Calculated properties

RPBE gives the monoclinic Tm$_2$Rh$_3$Ge$_5$ (001) surface [C2/c] an adsorption energy of intact CO$_2$ (RPBE) of -0.32 eV.

r²SCAN gives KNbSi2O7 [P4bm] a n$_o$ of 1.731 and a refractive index n$_c$ (E ∥ c) of 1.739.

r²SCAN+U gives La2ScVO6 [P21/c] a m$_e$* along b of 1.2 m0 and an a-axis electron effective mass of 1.7 m0.

r²SCAN+U+rVV10 predicts that hexagonal KVCl$_3$ [P6$_3$/mmc] has a T$_{MF}$ of 564 K and a Curie–Weiss θ of -605 K.